DFT results

Task: estimate the r2SCAN result for hexagonal Y2InGaS6 in No. 187.
Answer: unit cell volume 237.4 Å³ and number of formula units Z 1

Task: estimate the r2SCAN result for Sc2AsTe in P63/mmc.
Answer: unit cell volume (Z = 2) 182.6 Å³ and volume per atom 22.83 Å³

Task: estimate the r2SCAN result for Na3WO3N in Pmn21.
Answer: unit cell volume 252.2 Å³, number of atoms in the cell 16 and volume per atom 15.76 Å³

Task: estimate the SevenNet-0 (machine-learned potential) result for tetragonal Sr4CoAu in No. 123.
Answer: unit cell volume 219.9 Å³ and number of atoms in the cell 6